Calculated properties

formula  symmetry  system  theory  remark  result
cubic boron arsenide  #216  As–As defect pair (As_B–As_B)  HSE06  shallow levels aren't counted  maximum stable charge 3 e; minimum stable defect charge q 0 e
MnReF6  R-3  -  r²SCAN+U  -  conduction-band effective mass 13.00 m₀